When defect chalcopyrite CdIn2Se4 [I-4] is calculated with r2SCAN+rVV10 shifted to the HSE06 gap, the ordinary index no at 589 nm (E ⊥ c) is 2.91 and the nc(589 nm) is 2.93.
We ran DFT-r2SCAN on a self-trapped hole polaron in Nb2P4O15 [P21] and found that its trapping energy is 1.08 eV, its energy level above the valence band maximum is 2.75 eV and its structural distortion energy ΔE_dist is 1.67 eV.
We ran DFT-HSE06 on a F-for-O substitution in amorphous O-Ga (40 at.% Ga, balance O) (mean across sites) (remark: this method missed its lab check; a learned potential made the glass; only 3 of 6 sites gave a value) and found that its vertical CTL (-1 → 0) vs. VBM is 1.55 eV and its Ec − E_vert(-1→0) is 2.24 eV.
We ran r2SCAN + SOC on Al12V [Im-3] and found that its orbital moment μL of V for spins parallel to the a axis is -0.007 Bohr magnetons.
When B2 PdZr is calculated with DFT-r2SCAN, the unscreened free-electron (Drude) plasma energy is 6.64 eV, the lowest-energy plasmon is 2.56 eV, the extent of the optically clear region above the plasmon energy is 0.00 eV, the negative of the ratio of the real to the imaginary part of the permittivity at 633 nm is 1.5, the absorptance averaged over the solar spectrum in the opaque limit is 34 % and the visible transmittance T_vis at a film thickness of 10 nm is 56 %.
When RhSrAtO6 [P312] is calculated with DFT-r2SCAN, the cell volume per atom is 14.8 Å³ per atom.
We ran r2SCAN + SOC on hole transport in cuprostibite (dicopper antimonide) (remark: The undoped crystal's own electrons and holes change the coefficient by 10 μV/K or more up to 10²¹ per cm³ at 300 K, up to 10²¹ at 600 K and up to 10²¹ at 900 K, and the second set's often at heavier doping and lower temperature too. Those values hang on the overlap, and on giving electrons and holes the same relaxation time. r2SCAN can close a real gap) and found that its maximum S²σ/τ at room temperature is 0.28 ×10¹⁰ W/(m K² s), its maximum S²σ/τ at 600 K is 0.95 ×10¹⁰ W/(m K² s) and its maximum S²σ/τ at 900 K is 2.3 ×10¹⁰ W/(m K² s).
We ran PET-OMAD-S (machine-learned potential) on Ta2NbN3 [Cm] and found that its shear modulus (VRH average) is 198.7 GPa, its VRH-averaged elastic modulus E is 491.1 GPa, its ν_VRH is 0.236, its polycrystalline longitudinal sound velocity is 6.673 km/s, its transverse wave speed cT in a polycrystalline solid is 3.923 km/s and its elastic-constant Debye temperature TD is 588.4 K.
When RuCoCaP2 [I-4m2] is calculated with DFT-r2SCAN, the reflectance at 450 nm is 46 %, the reflectance at 550 nm is 49 %, the reflectance at 633 nm is 46 % and the reflectance at 650 nm is 47 %.
When potassium tellurite [P-3] is calculated with r2SCAN for the defects, against the other code's G0W0 band edges, the n-type pinning energy below the G0W0 conduction band minimum is 1.26 eV.
We ran r2SCAN+rVV10 with HSE06 band edges on In vacancy in AgInSeS [Cc] (remark: further charges may be stable) and found that its 0–0 transition energy for electron capture starting from charge state 0 is 0.62 eV, its reorganization energy for electron capture by the q = 0 defect is 0.13 eV, its free-to-bound emission peak (radiative electron capture, initial q = 0) is 0.49 eV and its full width at half maximum of the emission band at room temperature for electron capture at charge 0 is 0.20 eV.
When GaIn5Te4 [C2/m] is calculated with MACE-MPA-0 (machine-learned potential), the E_f is -0.27 eV per atom.